Simulation summary

Task: estimate the r²SCAN result for N_O-Nb_Zr in monoclinic ZrO2.
Answer: minimum energy found with respect to the nearest pair for charge 0 and defect–defect distance 4.63 Å 0.43 eV and minimum energy found with respect to the nearest pair for charge 0 and defect–defect distance 4.94 Å 0.45 eV

Q: What does r²SCAN give for Al_Ge-B_Ge in alpha-Ge?
A: The minimum energy found with respect to the nearest pair for charge -2 and defect–defect distance 4.01 Å is -0.01 eV, the minimum energy found with respect to the nearest pair for charge -2 and defect–defect distance 4.71 Å is -0.01 eV and the minimum energy found with respect to the nearest pair for charge -2 and defect–defect distance 5.68 Å is -0.06 eV.